{"compound": "CHf2Se MAX phase", "method": "rSCAN", "conventional cell volume [Å³]": 126.5, "number of atoms in the cell": 8}
{"compound": "CaLa2Ru", "space_group": "C2/m", "method": "PET-MAD-S 1.6 (machine-learned potential)", "volume of the unit cell (Z = 4) [Å³]": 504.4}
{"compound": "RbOH", "space_group": "Cmc21", "method": "r2SCAN", "volume of the conventional unit cell (Z = 4) [Å³]": 188.5}
{"compound": "BrCa2ClFH", "space_group": "I212121", "method": "r2SCAN+D3(BJ)", "volume of the conventional unit cell [Å³]": 437.3, "number of formula units Z": 4}